{"compound": "Pd2Pt5P2", "space_group": "P-1", "method": "r2SCAN", "shortest Pt–P bond length [Å]": 2.33, "shortest Pd–P bond length [Å]": 2.39}
{"compound": "W₃Se₂S₄", "space_group": "P3m1", "method": "r2SCAN+rVV10", "shortest W–S bond length [Å]": 2.42, "shortest W–Se bond length [Å]": 2.51}
{"compound": "Rb₂Hg₂PdBr₂Cl₆", "space_group": "C2/m", "method": "r2SCAN+rVV10", "shortest Pd–Cl bond length [Å]": 2.31, "shortest Hg–Cl bond length [Å]": 2.36, "shortest Hg–Br bond length [Å]": 2.46, "shortest Rb–Cl bond length [Å]": 3.33}
{"compound": "Ca2EuI6", "space_group": "C2/m", "method": "r2SCAN+rVV10", "shortest Ca–I bond length [Å]": 3.13, "shortest Eu–I bond length [Å]": 3.22}
{"compound": "AgBi₂SbTe₄", "space_group": "P2/m", "method": "r2SCAN+rVV10", "shortest Ag–Te bond length [Å]": 3.04, "shortest Sb–Te bond length [Å]": 3.09, "shortest Bi–Te bond length [Å]": 3.16}
{"compound": "ordered In₀.₁₂₅Ga₀.₈₇₅N", "space_group": "Cm", "method": "r2SCAN", "shortest Ga–N bond length [Å]": 1.93, "shortest In–N bond length [Å]": 2.10}
{"compound": "AcInPuO₆", "space_group": "P3̄1c", "method": "r2SCAN", "shortest Pu–O bond length [Å]": 2.07, "shortest In–O bond length [Å]": 2.18, "shortest Ac–O bond length [Å]": 2.54}
{"compound": "C₃H₄BrN₃O₃Pb", "space_group": "Pna2₁", "method": "r2SCAN+rVV10", "shortest Pb–N bond length [Å]": 2.59}